First-principles data

DFT (r2SCAN) gives Nb<sub>2</sub>LaO<sub>6</sub> (Pmma) a unit cell volume of 249.5 Å³ and a number of formula units Z of 2.
WC gives L10 FePt (P4/mmm) a unit cell volume of 27.17 Å³ and a number of formula units Z of 1.
hybrid DFT (HSE06) gives InN (P4<sub>2</sub>/mnm) a unit cell volume (Z = 4) of 129.6 Å³ and a volume per atom of 16.21 Å³.
DFT (PBE) gives In<sub>2</sub>Rh (Fm-3m) a unit cell volume (Z = 4) of 261.0 Å³.
DFT (PBE) predicts that Ge<sub>3</sub>Sn<sub>3</sub>Si<sub>2</sub> (Cm) has a unit cell volume of 442.5 Å³ and a number of formula units Z of 2.
LAK predicts that chalcopyrite CuGaTe2 (I-42d) has a unit cell volume (16 atoms) of 464.8 Å³.
DFT (r2SCAN) predicts that CuPd<sub>2</sub>Mg (P4/mmm) has a unit cell volume (4 atoms) of 56.76 Å³.
r²SCAN+rVV10 predicts that Zr2S2SeTe (P3m1) has a unit cell volume of 153.2 Å³ and a number of formula units Z of 1.
HSEsol predicts that hexagonal CoMnGe (P6<sub>3</sub>/mmc) has a unit cell volume of 76.21 Å³, a number of atoms in the cell of 6 and a volume per atom of 12.70 Å³.
DFT (r2SCAN) predicts that B2 AlRu (Pm-3m) has a unit cell volume of 26.51 Å³ and a number of formula units Z of 1.
DFT (PBE) gives fcc Ir a unit cell volume (4 atoms) of 58.10 Å³.
HISS+SOC gives AlGaBeTe<sub>4</sub> (I-4) a unit cell volume (14 atoms) of 399.8 Å³.
DFT (r2SCAN) gives Ac2CuIn (P4/mmm) a unit cell volume of 123.6 Å³ and a number of atoms in the cell of 4.
r²SCAN+U gives TlFeNpO6 (P-31c) a unit cell volume of 235.4 Å³ and a number of atoms in the cell of 18.
DFT (PBEsol) gives V<sub>2</sub>Cu<sub>2</sub>O<sub>7</sub> (C2/m) a unit cell volume (22 atoms) of 322.3 Å³.
DFT (r2SCAN) predicts that VMgLiO<sub>4</sub> (Cmcm) has a unit cell volume (Z = 4) of 299.6 Å³.
DFT (r2SCAN) gives TiRaO<sub>3</sub> (Pm-3m) a unit cell volume (Z = 1) of 66.45 Å³.
DFT (r2SCAN) gives SnCo (P2<sub>1</sub>3) a unit cell volume of 127.2 Å³ and a number of atoms in the cell of 8.
DFT (PBEsol) gives HfLa<sub>3</sub>Sb<sub>5</sub> (P6<sub>3</sub>/mcm) a unit cell volume of 491.8 Å³, a number of formula units Z of 2 and a volume per atom of 27.32 Å³.
DFT (LDA) gives B2 IrY a unit cell volume of 37.70 Å³ and a number of formula units Z of 1.
DFT (r2SCAN) gives GaAlAu<sub>10</sub>Sr<sub>2</sub> (P-4m2) a unit cell volume of 276.5 Å³, a number of formula units Z of 1 and a volume per atom of 19.75 Å³.
SevenNet-l3i5+D3(BJ) (machine-learned potential) predicts that Rb<sub>2</sub>H<sub>2</sub>Te (C2/c) has a unit cell volume of 627.5 Å³ and a number of formula units Z of 4.
r²SCAN+D3(BJ) gives Pt<sub>2</sub>BrCl<sub>5</sub>I<sub>2</sub> (Cm) (remark: doubtful) a unit cell volume of 513.3 Å³, a number of formula units Z of 2 and a volume per atom of 25.66 Å³.
SevenNet-0+D3(BJ) (machine-learned potential) predicts that Li2PbGeTe4 (I-4) has a unit cell volume of 524.2 Å³ and a number of atoms in the cell of 16.
DFT (PBEsol) gives InAlGa2As4 (Cm) a unit cell volume of 383.9 Å³ and a number of formula units Z of 2.
BEEF-vdW gives cubic antiperovskite Ca<sub>3</sub>GeO (Pm-3m) a unit cell volume of 108.0 Å³ and a number of formula units Z of 1.
MACE-MPA-0 (machine-learned potential) predicts that AlInNSb (P3m1) has a unit cell volume of 89.02 Å³ and a number of atoms in the cell of 4.
SG4 gives RuO2 (P42/mnm) a unit cell volume of 61.70 Å³ and a number of atoms in the cell of 6.
DFT (PBEsol) gives ZnNaP (P-6m2) a unit cell volume (3 atoms) of 60.98 Å³ and a volume per atom of 20.33 Å³.
r²SCAN+rVV10 gives C<sub>4</sub>H<sub>12</sub>F<sub>3</sub>FeN<sub>2</sub>O<sub>4</sub>S (P-1) a unit cell volume of 448.2 Å³ and a number of atoms in the cell of 54.
vdW-DF3-opt2 predicts that GaGeTe (R-3m) has a unit cell volume (hexagonal axes) of 505.3 Å³ and a number of formula units Z of 6.
optB86b-vdW gives CuCa<sub>2</sub>O<sub>4</sub> (I4/mmm) a unit cell volume (14 atoms) of 164.0 Å³.